Simulation summary

Task: estimate the r2SCAN meta-GGA result for zinc-blende BePo (F-43m).
Answer: r2SCAN gap without the coupling 1.97 eV